- orthorhombic FePt5Ga2 (No. 65): r²SCAN conventional cell volume 235.0 Å³, number of formula units Z 2
- Ag2CuAl3 (Pm): PBEsol volume of the unit cell (6 atoms) 91.72 Å³, volume per atom 15.29 Å³